Computed values

K2CuAs in Cmcm was studied in r2SCAN+rVV10, where its Vzz at the K nucleus equals -1.19 ×10²¹ V/m², its K-site field-gradient asymmetry parameter equals 0.05, its absolute value of eQV_zz/h at the potassium nucleus equals 1.74 MHz, its highest K NQR frequency equals 0.868 MHz, its Vzz at the Cu nucleus equals -8.86 ×10²¹ V/m² and its Cu-site field-gradient asymmetry parameter equals 0.04.
Within r2SCAN+rVV10, C13H17NO3 in Cc is found to have a Vzz at the N nucleus of -6.88 ×10²¹ V/m², a N-site field-gradient asymmetry parameter of 0.50, an absolute value of eQV_zz/h at the nitrogen nucleus of 3.40 MHz and a highest N NQR frequency of 2.98 MHz.
La4AuSeS2 in P2/m was studied in r2SCAN+rVV10, where its Vzz at the Se nucleus equals 1.74 ×10²¹ V/m² and its Se-site field-gradient asymmetry parameter equals 0.82.
Within r2SCAN, MgPd2Ga2 in P4/mbm is found to have a Vzz at the Mg nucleus of 2.68 ×10²¹ V/m², a Mg-site field-gradient asymmetry parameter of 0.00, an absolute value of eQV_zz/h at the magnesium nucleus of 12.9 MHz, a highest Mg NQR frequency of 3.87 MHz, a Vzz at the Pd nucleus of 4.07 ×10²¹ V/m² and a Pd-site field-gradient asymmetry parameter of 0.17.
Within r2SCAN, Ba2MgAu3Zn4 in P-4m2 is found to have a Vzz at the Ba nucleus of 0.48 ×10²¹ V/m², an absolute value of eQV_zz/h at the barium nucleus of 2.72 MHz, a highest Ba NQR frequency of 1.36 MHz, a Vzz at the Mg nucleus of -0.73 ×10²¹ V/m² and a Mg-site field-gradient asymmetry parameter of 0.00.
Within r2SCAN+rVV10, DyH2Br in R-3m is found to have a Vzz at the Br nucleus of 3.98 ×10²¹ V/m², a Br-site field-gradient asymmetry parameter of 0.00, an absolute value of eQV_zz/h at the bromine nucleus of 29.7 MHz and a highest Br NQR frequency of 14.9 MHz.
Within r2SCAN+rVV10, BaCeCl6 in C2/m is found to have a Vzz at the Ba nucleus of 7.78 ×10²¹ V/m², a Ba-site field-gradient asymmetry parameter of 0.05, an absolute value of eQV_zz/h at the barium nucleus of 44.4 MHz, a highest Ba NQR frequency of 22.2 MHz, a Vzz at the Ce nucleus of -8.88 ×10²¹ V/m² and a Ce-site field-gradient asymmetry parameter of 0.78.
Within r2SCAN+U, K3VF6 in C2/m is found to have a Vzz at the V nucleus of 8.37 ×10²¹ V/m², a V-site field-gradient asymmetry parameter of 0.34, an absolute value of eQV_zz/h at the vanadium nucleus of 10.5 MHz and a highest V NQR frequency of 2.23 MHz.
Gd2O2IBr in P4mm was studied in r2SCAN+rVV10, where its Vzz at the O nucleus equals 0.62 ×10²¹ V/m², its O-site field-gradient asymmetry parameter equals 0.81, its absolute value of eQV_zz/h at the oxygen nucleus equals 0.385 MHz, its highest O NQR frequency equals 0.105 MHz, its Vzz at the I nucleus equals -2.29 ×10²¹ V/m² and its I-site field-gradient asymmetry parameter equals 0.00.
Within r2SCAN+rVV10, Ba3AlS4Cl in Pnma is found to have a Vzz at the Al nucleus of -0.98 ×10²¹ V/m², an Al-site field-gradient asymmetry parameter of 0.32, an absolute value of eQV_zz/h at the aluminum nucleus of 3.48 MHz, a highest Al NQR frequency of 1.02 MHz, a Vzz at the Cl nucleus of 2.22 ×10²¹ V/m² and a Cl-site field-gradient asymmetry parameter of 0.91.
Within r2SCAN+rVV10, TlCoZrSe3 in P21/m is found to have a Vzz at the Tl nucleus of 8.44 ×10²¹ V/m², a Tl-site field-gradient asymmetry parameter of 0.44, a Vzz at the Co nucleus of 2.62 ×10²¹ V/m², a Co-site field-gradient asymmetry parameter of 0.17, an absolute value of eQV_zz/h at the cobalt nucleus of 26.6 MHz and a highest Co NQR frequency of 5.68 MHz.
Within r2SCAN+U, CaCu2O3 in Cmmm is found to have a Vzz at the Ca nucleus of -0.92 ×10²¹ V/m², a Ca-site field-gradient asymmetry parameter of 0.70, an absolute value of eQV_zz/h at the calcium nucleus of 0.904 MHz, a highest Ca NQR frequency of 0.184 MHz, a Vzz at the Cu nucleus of -4.37 ×10²¹ V/m² and a Cu-site field-gradient asymmetry parameter of 0.41.
LaSnSb2 in P4/mmm was studied in r2SCAN+rVV10, where its Vzz at the Sb nucleus equals 33.5 ×10²¹ V/m², its Sb-site field-gradient asymmetry parameter equals 0.21, its absolute value of eQV_zz/h at the antimony nucleus equals 439 MHz and its highest Sb NQR frequency equals 131 MHz.
Within r2SCAN, CePd2Ge in Pnma is found to have a Vzz at the Pd nucleus of -8.26 ×10²¹ V/m², a Pd-site field-gradient asymmetry parameter of 0.85, an absolute value of eQV_zz/h at the palladium nucleus of 132 MHz, a highest Pd NQR frequency of 35.7 MHz, a Vzz at the Ge nucleus of 4.99 ×10²¹ V/m² and a Ge-site field-gradient asymmetry parameter of 0.99.
MgMn3I8 in R-3m was studied in r2SCAN+U+rVV10, where its Vzz at the Mg nucleus equals 0.00 ×10²¹ V/m², its Vzz at the Mn nucleus equals -0.039 ×10²¹ V/m², its absolute value of eQV_zz/h at the manganese nucleus equals 0.315 MHz and its highest Mn NQR frequency equals 0.093 MHz.
LaPd2In2 in I4/mmm was studied in r2SCAN, where its Vzz at the La nucleus equals 11.0 ×10²¹ V/m², its La-site field-gradient asymmetry parameter equals 0.00, its absolute value of eQV_zz/h at the lanthanum nucleus equals 54.9 MHz, its highest La NQR frequency equals 11.8 MHz, its Vzz at the Pd nucleus equals -3.77 ×10²¹ V/m² and its Pd-site field-gradient asymmetry parameter equals 0.00.
Within r2SCAN, Ti2ZnC in R-3m is found to have a Vzz at the Ti nucleus of 3.12 ×10²¹ V/m², a Ti-site field-gradient asymmetry parameter of 0.00, an absolute value of eQV_zz/h at the titanium nucleus of 18.6 MHz, a highest Ti NQR frequency of 3.99 MHz, a Vzz at the Zn nucleus of -8.54 ×10²¹ V/m² and a Zn-site field-gradient asymmetry parameter of 0.00.
CuAu12Zn7 in R-3 was studied in r2SCAN, where its Vzz at the Cu nucleus equals 5.39 ×10²¹ V/m², its Cu-site field-gradient asymmetry parameter equals 0.00, its absolute value of eQV_zz/h at the copper nucleus equals 28.7 MHz and its highest Cu NQR frequency equals 14.3 MHz.
Within r2SCAN, LaPd3Au2 in P6/mmm is found to have a Vzz at the La nucleus of 11.6 ×10²¹ V/m², a La-site field-gradient asymmetry parameter of 0.00, an absolute value of eQV_zz/h at the lanthanum nucleus of 57.8 MHz, a highest La NQR frequency of 12.4 MHz, a Vzz at the Pd nucleus of -9.04 ×10²¹ V/m² and a Pd-site field-gradient asymmetry parameter of 0.84.
Within r2SCAN, Ca2Ir4ZnSi3 in P-4m2 is found to have a Vzz at the Ca nucleus of 1.13 ×10²¹ V/m², a Ca-site field-gradient asymmetry parameter of 0.35, an absolute value of eQV_zz/h at the calcium nucleus of 1.12 MHz, a highest Ca NQR frequency of 0.236 MHz, a Vzz at the Zn nucleus of 0.64 ×10²¹ V/m² and a Zn-site field-gradient asymmetry parameter of 0.00.
Cu2MnSnTe2Se2 in C2 was studied in r2SCAN+rVV10, where its Vzz at the Cu nucleus equals -1.07 ×10²¹ V/m², its Cu-site field-gradient asymmetry parameter equals 0.24, its absolute value of eQV_zz/h at the copper nucleus equals 5.68 MHz, its highest Cu NQR frequency equals 2.87 MHz, its Vzz at the Mn nucleus equals -1.54 ×10²¹ V/m² and its Mn-site field-gradient asymmetry parameter equals 0.83.
Within r2SCAN+rVV10, C17H12BrCl4NO2 in P21 is found to have a Vzz at the N nucleus of -9.49 ×10²¹ V/m², a N-site field-gradient asymmetry parameter of 0.18, an absolute value of eQV_zz/h at the nitrogen nucleus of 4.69 MHz, a highest N NQR frequency of 3.73 MHz, a Vzz at the Br nucleus of 74.5 ×10²¹ V/m² and a Br-site field-gradient asymmetry parameter of 0.12.
HfTa2Rh5 in Pbam was studied in r2SCAN, where its Vzz at the Hf nucleus equals 8.37 ×10²¹ V/m², its Hf-site field-gradient asymmetry parameter equals 0.51, its absolute value of eQV_zz/h at the hafnium nucleus equals 682 MHz, its highest Hf NQR frequency equals 142 MHz, its Vzz at the Ta nucleus equals -4.28 ×10²¹ V/m² and its Ta-site field-gradient asymmetry parameter equals 0.49.
LiSrCuF6 in P312 was studied in r2SCAN, where its Vzz at the Li nucleus equals 0.00 ×10²¹ V/m², its Vzz at the Sr nucleus equals -4.36 ×10²¹ V/m², its Sr-site field-gradient asymmetry parameter equals 0.00, its absolute value of eQV_zz/h at the strontium nucleus equals 32.2 MHz, its highest Sr NQR frequency equals 5.36 MHz and its Vzz at the Cu nucleus equals 0.27 ×10²¹ V/m².
CaSn(PO4)2 in P-3 was studied in r2SCAN, where its Vzz at the Ca nucleus equals 0.32 ×10²¹ V/m², its Ca-site field-gradient asymmetry parameter equals 0.00, its absolute value of eQV_zz/h at the calcium nucleus equals 0.313 MHz, its highest Ca NQR frequency equals 0.067 MHz, its Vzz at the Sn nucleus equals -5.18 ×10²¹ V/m² and its Sn-site field-gradient asymmetry parameter equals 0.00.
Within r2SCAN, cobalt phosphosulphide in Pbca is found to have a Vzz at the S nucleus of 7.88 ×10²¹ V/m², a S-site field-gradient asymmetry parameter of 0.20, an absolute value of eQV_zz/h at the sulfur nucleus of 13.2 MHz and a highest S NQR frequency of 6.65 MHz.
C10H19N2O4P in P21 was studied in r2SCAN+rVV10, where its Vzz at the P nucleus equals 10.2 ×10²¹ V/m² and its P-site field-gradient asymmetry parameter equals 0.26.
Sr2ScHfO6 in C2/m was studied in r2SCAN, where its Vzz at the Sr nucleus equals -3.68 ×10²¹ V/m², its Sr-site field-gradient asymmetry parameter equals 0.35, its absolute value of eQV_zz/h at the strontium nucleus equals 27.2 MHz, its highest Sr NQR frequency equals 4.48 MHz, its Vzz at the Sc nucleus equals -0.72 ×10²¹ V/m² and its Sc-site field-gradient asymmetry parameter equals 0.02.
Within r2SCAN, Ag3Au4Ge in I4/mmm is found to have a Vzz at the Ge nucleus of 2.63 ×10²¹ V/m², a Ge-site field-gradient asymmetry parameter of 0.06, an absolute value of eQV_zz/h at the germanium nucleus of 12.5 MHz and a highest Ge NQR frequency of 2.08 MHz.
Na2Tl2B10O17 in C2/c was studied in r2SCAN, where its Vzz at the Na nucleus equals -1.28 ×10²¹ V/m², its Na-site field-gradient asymmetry parameter equals 0.54, its absolute value of eQV_zz/h at the sodium nucleus equals 3.22 MHz, its highest Na NQR frequency equals 1.69 MHz, its Vzz at the Tl nucleus equals 7.19 ×10²¹ V/m² and its Tl-site field-gradient asymmetry parameter equals 0.52.
Within r2SCAN, Zr4AgIn3 in I4/mmm is found to have a Vzz at the Zr nucleus of 4.45 ×10²¹ V/m², a Zr-site field-gradient asymmetry parameter of 0.26, an absolute value of eQV_zz/h at the zirconium nucleus of 18.9 MHz, a highest Zr NQR frequency of 5.61 MHz, a Vzz at the Ag nucleus of -6.25 ×10²¹ V/m² and an Ag-site field-gradient asymmetry parameter of 0.00.
RhIrTaO6 in P42nm was studied in r2SCAN, where its Vzz at the Rh nucleus equals -3.26 ×10²¹ V/m², its Vzz at the Ta nucleus equals 6.42 ×10²¹ V/m², its absolute value of eQV_zz/h at the tantalum nucleus equals 492 MHz and its highest Ta NQR frequency equals 105 MHz.